[G₀W₀@r2SCAN] ScAlCO in R-3m, start: r²SCAN, carriers: electrons: G0W0 electron effective mass along the lightest direction = 0.28 m_0, G₀W₀ conduction-band effective mass in the heavy-mass direction = 42.46 m_0, assured conduction-band density of states effective mass in the G0W0 approximation = 2.40 m_0, G₀W₀ conduction-band complexity factor = 13.4, assured n-type complexity factor calculated with G0W0 = 13.4